Calculated properties

| formula | space group | system | method | remark | result |
|---|---|---|---|---|---|
| NaMnScF6 | P42nm | - | r2SCAN+U | - | Mn magnetic moment 4.27 μ_B |
| CrCsTe2O8 | P-3, trigonal | - | r2SCAN | - | magnetization M 0.00 μB per atom |
| Ga4Mn3PdY2 | P-4m2, tetragonal | - | r2SCAN | - | formation energy -0.48 eV per atom |
| Au2RbCsTe2Se4 | C2, monoclinic | -0.5% uniaxial strain along [100] | PBEsol | doubtful | direction-averaged optical dielectric constant 10.27; long-wavelength index of refraction (isotropic average) 3.205 |
| AlPtCoTa | F-43m, cubic | - | EAM (force field) | without LO-TO splitting | highest phonon wavenumber at q = 0 (without LO–TO splitting) 228 cm⁻¹ |
| UPt3Cs2Se6 | Fmmm, orthorhombic | - | r2SCAN+rVV10 and PBEsol+U | - | static relative permittivity 13.1 |
| CsKNpF6 | P-31c | - | r2SCAN+U | - | energy separation between the spin-up and spin-down valence band maxima 2.74 eV; energy of the other spin channel's band edge above the conduction band minimum 0.24 eV |
| ScCa2O3 | Immm, orthorhombic | - | r2SCAN | - | V/N 12.6 Å3/atom |